DFT results

formula  space group  theory  remark  BSE absorption cross-section at the first O K-edge peak [Mb]
F7OP  Pmn2_1  the Bethe-Salpeter equation for an X-ray absorption spectrum (on r²SCAN's bands)  -  10.14
hexagonal Al2BaO4  P6_3  the Bethe-Salpeter equation for an X-ray absorption spectrum (on r²SCAN's bands)  at one of O's 6 sites  1.12